ZnGa₂P₄ in P2₁, temperature: 300, carriers: holes, doping: 19 by r²SCAN → ratio of POP to total scattering rate for holes in the pristine crystal at T = 300 K 86 %, Fröhlich scattering rate for holes in the pristine material at 300 K 19.3 per ps, deformation potential constant for holes 2.0 eV, AMSET input high-frequency relative permittivity 9.4, static dielectric constant used in AMSET 11.2, effective phonon energy for polar optical scattering 38 meV
CuGaI4 in I-4, temperature: 300, bands: hse06, carriers: holes, doping: 19 by AMSET (r2SCAN's bands fitted to HSE06's, with spin-orbit coupling) → ratio of POP to total scattering rate for holes in the pristine crystal at T = 300 K 94 %, Fröhlich scattering rate for holes in the pristine material at 300 K 100.7 per ps, p-type conductivity at p = 10¹⁹ cm⁻³ and 300 K (AMSET) 37 S/cm, AMSET-predicted Seebeck coefficient α at nh = 10¹⁹ cm⁻³ and T = 300 K 356 μV K⁻¹